Computed values

According to DFT-r2SCAN, manganese nickel zinc nitride (Mn<sub>2</sub>NiZnN) (P4/mmm, tetragonal) has an absolute value of eQV_zz/h at the nickel nucleus of 1.45 MHz, a highest Ni NQR frequency of 0.775 MHz, an electric field gradient V<sub>zz</sub> at Zn of -2.35 ×10²¹ V/m², an electric field gradient asymmetry η at the zinc nucleus of 0.00, an absolute value of eQV_zz/h at the zinc nucleus of 6.93 MHz and a highest Zn NQR frequency of 2.08 MHz.

According to DFT-r2SCAN, La2NiAs2 (P63/mmc) has an absolute value of eQV_zz/h at the nickel nucleus of 23.4 MHz and a highest Ni NQR frequency of 11.7 MHz.

According to r2SCAN+rVV10, SrCaPbBr6 (P42nm) has an absolute value of eQV_zz/h at the calcium nucleus of 0.632 MHz, a highest Ca NQR frequency of 0.133 MHz, an electric field gradient V<sub>zz</sub> at Pb of -3.71 ×10²¹ V/m² and an electric field gradient asymmetry η at the lead nucleus of 0.74.

At the DFT-r2SCAN level, Ca<sub>2</sub>GeB<sub>2</sub>O<sub>7</sub> (P-42<sub>1</sub>m, tetragonal) shows an absolute value of eQV_zz/h at the germanium nucleus of 25.4 MHz, a highest Ge NQR frequency of 4.23 MHz, an electric field gradient V<sub>zz</sub> at B of -1.31 ×10²¹ V/m², an electric field gradient asymmetry η at the boron nucleus of 0.47, an absolute value of eQV_zz/h at the boron nucleus of 1.28 MHz and a highest B NQR frequency of 0.665 MHz.

According to DFT-r2SCAN, Ba2Cu3ZnGe4 (P-4m2) has an absolute value of eQV_zz/h at the zinc nucleus of 3.32 MHz and a highest Zn NQR frequency of 0.995 MHz.

According to DFT-r2SCAN, Pt2NiIn (I4/mmm) has an absolute value of eQV_zz/h at the indium nucleus of 81.3 MHz and a highest In NQR frequency of 13.2 MHz.

According to DFT-r2SCAN, the Mg-Pt-Ga compound MgPtGa<sub>2</sub> (Cmcm, orthorhombic) has an absolute value of eQV_zz/h at the gallium nucleus of 15.6 MHz and a highest Ga NQR frequency of 7.90 MHz.

At the DFT-r2SCAN level, CrNi2Ir (P4/mmm) shows an absolute value of eQV_zz/h at the nickel nucleus of 6.24 MHz and a highest Ni NQR frequency of 3.18 MHz.

According to DFT-r2SCAN, KBi(SO4)Cl2 (P212121) has an absolute value of eQV_zz/h at the bismuth nucleus of 411 MHz, a highest Bi NQR frequency of 65.1 MHz, an electric field gradient V<sub>zz</sub> at S of -1.46 ×10²¹ V/m², an electric field gradient asymmetry η at the sulfur nucleus of 0.26, an absolute value of eQV_zz/h at the sulfur nucleus of 2.44 MHz and a highest S NQR frequency of 1.24 MHz.

According to DFT-r2SCAN, Ti<sub>2</sub>Mn<sub>2</sub>CoRhGe<sub>2</sub> (P-4m2, tetragonal) has an absolute value of eQV_zz/h at the cobalt nucleus of 5.08 MHz, a highest Co NQR frequency of 1.09 MHz, an electric field gradient V<sub>zz</sub> at Rh of 1.00 ×10²¹ V/m², an electric field gradient asymmetry η at the rhodium nucleus of 0.00, an electric field gradient V<sub>zz</sub> at Ge of 0.77 ×10²¹ V/m² and an electric field gradient asymmetry η at the germanium nucleus of 0.97.

According to DFT-r2SCAN, La3Ni2Pd2Ge4 (Immm) has an absolute value of eQV_zz/h at the palladium nucleus of 283 MHz and a highest Pd NQR frequency of 84.1 MHz.

According to DFT-r2SCAN, the Y-Pd-Al compound Y<sub>5</sub>Pd<sub>2</sub>Al (I4/mcm, tetragonal) has an absolute value of eQV_zz/h at the aluminum nucleus of 1.63 MHz and a highest Al NQR frequency of 0.489 MHz.

At the r2SCAN+U level, strontium actinium chromium oxide (SrAcCrO<sub>4</sub>) (I4mm, tetragonal) shows an absolute value of eQV_zz/h at the chromium nucleus of 10.4 MHz, a highest Cr NQR frequency of 5.18 MHz, an electric field gradient V<sub>zz</sub> at Ac of -23.0 ×10²¹ V/m² and an electric field gradient asymmetry η at the actinium nucleus of 0.00.

According to DFT-r2SCAN, the Sc-Pd-Cu compound Sc<sub>4</sub>Pd<sub>2</sub>Cu (R-3m, rhombohedral) has an absolute value of eQV_zz/h at the copper nucleus of 1.18 MHz and a highest Cu NQR frequency of 0.590 MHz.

At the r2SCAN+U level, SrLaCuGaO<sub>5</sub> (Cm, monoclinic) shows an absolute value of eQV_zz/h at the lanthanum nucleus of 55.2 MHz, a highest La NQR frequency of 11.7 MHz, an electric field gradient V<sub>zz</sub> at Cu of -10.7 ×10²¹ V/m², an electric field gradient asymmetry η at the copper nucleus of 0.12, an absolute value of eQV_zz/h at the copper nucleus of 57.0 MHz and a highest Cu NQR frequency of 28.6 MHz.

At the DFT-r2SCAN level, the Zr-Cu compound ZrCu<sub>4</sub> (I4/m, tetragonal) shows an absolute value of eQV_zz/h at the copper nucleus of 11.0 MHz and a highest Cu NQR frequency of 5.71 MHz.